DFT results

Crystal & Space group & Functional & Result \\
\hline
MgNiTe$_{4}$ & P2$_{1}$/c & SevenNet-0 (machine-learned potential) & conventional cell volume (Z = 2) 305.2 Å³ \\
Sc$_{3}$Ga$_{2}$Al$_{3}$N$_{8}$ & P3m1 & DFT (PBE) & conventional cell volume 198.1 Å³; number of atoms in the cell 16 \\